Computed values

| compound | space group | functional | result |
|---|---|---|---|
| C$_{16}$H$_{12}$BF$_{4}$FeNO$_{2}$ | P$\bar{1}$ | r2SCAN+rVV10 | hole mass 5° off the a-axis 10 m₀; hole effective mass m$_{h}$* at 22° from the (001) normal 24 m₀; hole mass 20° off the (010) normal 39 m₀ |
| thallium dysprosium bismuth selenide (Tl$_{3}$DyBi$_{2}$Se$_{6}$) | C2/m | r2SCAN+rVV10 | hole effective mass m$_{h}$* at 9° from the (001) normal 0.51 m₀; hole mass 9° off the a-axis 0.99 m₀; hole eff. mass (b direction) 1.2 m₀ |